Simulation summary

Cu10Sn3 with iron occupying 2 out of 20 copper sites and bismuth occupying 2 out of 6 tin sites
functional: r²SCAN
remark: it fails the test of stability
relative formation volume ΔV_f/V_elements: -9.25 %
formation energy: 0.1307 eV/atom
energy relative to the lowest-energy decomposition products: 0.1466 eV/atom

Ag3Sn
functional: r²SCAN
relative formation volume ΔV_f/V_elements: -5.20 %
formation energy: -5.16 kJ/mol
energy relative to the lowest-energy decomposition products: -5.16 kJ/mol
Young's modulus E: 72.100 GPa
bulk modulus: 88.7 GPa
shear modulus of elasticity: 26.4 GPa

bulk Pt3Sn
functional: r²SCAN
relative formation volume ΔV_f/V_elements: -11.2 %
formation energy: -164.0 kJ/mol
energy relative to the lowest-energy decomposition products: -34.8 kJ/mol

Cu5Sn4 with platinum occupying 3 out of 15 copper sites and indium occupying 2 out of 12 tin sites
functional: r²SCAN
relative formation volume ΔV_f/V_elements: -6.54 %
formation energy: -0.195 eV/atom
energy relative to the lowest-energy decomposition products: 0.011 eV/atom